Simulation summary

When interstitial Sr in SrSeO4 [P21/c] (in equilibrium with the phases into which the crystal would decompose) is calculated with r2SCAN with HSE06 band edges (remark: further charges may be stable), the midgap formation energy is 2.71 eV.